Calculated properties

Crystal & Symmetry & Theory & Result \\
\hline
La$_{3}$IrBr$_{3}$ & No. 214 & r2SCAN+rVV10 & average volume of lanthanum atoms by Bader partitioning 23.7 Å³; average volume of iridium atoms by Bader partitioning 35.1 Å³; average volume of bromine atoms by Bader partitioning 38.3 Å³ \\
Pb8Fe3F24 & P-1 & r2SCAN+U & average volume of lead atoms by Bader partitioning 20.4 Å³; average volume of iron atoms by Bader partitioning 8.0 Å³; average volume of fluorine atoms by Bader partitioning 13.4 Å³ \\
U$_{2}$Fe$_{3}$Si$_{5}$ & No. 72 & r²SCAN & average volume of uranium atoms by Bader partitioning 19.2 Å³; average volume of iron atoms by Bader partitioning 12.7 Å³; average volume of silicon atoms by Bader partitioning 14.7 Å³ \\
Ba$_{2}$CeMoO$_{6}$ & No. 87 & r2SCAN+U & average volume of barium atoms by Bader partitioning 23.1 Å³; average volume of cerium atoms by Bader partitioning 15.0 Å³; average volume of molybdenum atoms by Bader partitioning 10.4 Å³; average volume of oxygen atoms by Bader partitioning 13.8 Å³ \\
Cu$_{2}$MnS$_{3}$ & No. 12 & r²SCAN & average volume of copper atoms by Bader partitioning 12.3 Å³; average volume of manganese atoms by Bader partitioning 10.2 Å³; average volume of sulfur atoms by Bader partitioning 22.5 Å³ \\
K$_{2}$CaCdSb$_{2}$ & No. 115 & r2SCAN+rVV10 & average volume of potassium atoms by Bader partitioning 24.8 Å³; average volume of calcium atoms by Bader partitioning 15.3 Å³; average volume of cadmium atoms by Bader partitioning 27.6 Å³; average volume of antimony atoms by Bader partitioning 55.8 Å³ \\
Fr$_{2}$RbMoF$_{6}$ & No. 225 & r2SCAN+U & average volume of francium atoms by Bader partitioning 40.0 Å³; average volume of rubidium atoms by Bader partitioning 23.6 Å³; average volume of molybdenum atoms by Bader partitioning 12.5 Å³; average volume of fluorine atoms by Bader partitioning 16.2 Å³ \\
MgRuGe$_{2}$ & No. 63 & r²SCAN & average volume of magnesium atoms by Bader partitioning 5.8 Å³; average volume of ruthenium atoms by Bader partitioning 20.3 Å³; average volume of germanium atoms by Bader partitioning 18.7 Å³ \\
thortveitite-type Mg$_{2}$As$_{2}$O$_{7}$ & No. 12 & r²SCAN & average volume of magnesium atoms by Bader partitioning 5.0 Å³; average volume of arsenic atoms by Bader partitioning 7.0 Å³; average volume of oxygen atoms by Bader partitioning 15.2 Å³ \\
Pd$_{8}$Cu$_{2}$Al & No. 12 & r²SCAN & average volume of palladium atoms by Bader partitioning 15.9 Å³; average volume of copper atoms by Bader partitioning 11.3 Å³; average volume of aluminum atoms by Bader partitioning 6.7 Å³ \\
PbGe3Br8 & R-3m & r2SCAN+rVV10 & average volume of lead atoms by Bader partitioning 24.4 Å³; average volume of germanium atoms by Bader partitioning 17.9 Å³; average volume of bromine atoms by Bader partitioning 36.1 Å³ \\
Zr$_{2}$Nb$_{4}$In$_{3}$C$_{3}$ & No. 15 & r²SCAN & average volume of zirconium atoms by Bader partitioning 13.9 Å³; average volume of niobium atoms by Bader partitioning 14.9 Å³; average volume of indium atoms by Bader partitioning 24.6 Å³; average volume of carbon atoms by Bader partitioning 12.4 Å³ \\